Computed values

BiLa3O7 [Cmcm] by HSE06 => cell volume 696.5 Å³, number of formula units Z 4, volume per atom 15.83 Å³
2H-S2Ta by r²SCAN+D3(BJ)-ATM => unit cell volume (Z = 2) 118.6 Å³, volume per atom 19.77 Å³
BiCdNa [F-43m] by SCAN+rVV10 => volume of the unit cell (12 atoms) 345.4 Å³
BaNi2O7Sn2 [I4/mmm] by SevenNet-0 (machine-learned potential) (remark: not the ground state) => volume of the conventional unit cell (24 atoms) 305.9 Å³
BiO7RuTa [P1] by r²SCAN+rVV10 => unit cell volume 1000 Å³, number of formula units Z 8
La12O24Sn2SrTc [R-3] by r²SCAN => conventional cell volume (hexagonal axes, Z = 3) 2082 Å³, volume per atom 17.35 Å³
ScCuSnSe2Te [Cmcm] by r²SCAN => volume of the conventional unit cell (Z = 4) 577.4 Å³
Sc3Te4 [R-3m] by r²SCAN+rVV10 => cell volume V (hexagonal axes) 598.5 Å³, number of atoms in the cell 21
CrB-type ScSi by r²SCAN => unit cell volume (8 atoms) 144.6 Å³
Ba2MoO4 [I4/mmm] by r²SCAN+rVV10 => conventional cell volume 217.1 Å³, number of formula units Z 2, volume per atom 15.51 Å³
AgTi2 [I4/mmm] by MACE-MPA-0 (machine-learned potential) => unit cell volume 103.3 Å³, number of atoms in the cell 6
CN2Ta3Zr3 [P3m1] by r²SCAN => volume of the conventional unit cell 134.0 Å³, number of atoms in the cell 9, volume per atom 14.89 Å³
F3Pb [R-3m] by r²SCAN => conventional cell volume (hexagonal axes, Z = 6) 353.5 Å³, volume per atom 14.73 Å³
zincblende BiIn by PET-OMat-S (machine-learned potential) => volume of the conventional unit cell (8 atoms) 323.3 Å³
SnMgSi2O6 [C2/c] by SevenNet-0 (machine-learned potential) => volume of the unit cell (40 atoms) 553.3 Å³, volume per atom 13.83 Å³
Al5Ni [C2/m] by r²SCAN => volume of the unit cell 173.6 Å³, number of atoms in the cell 12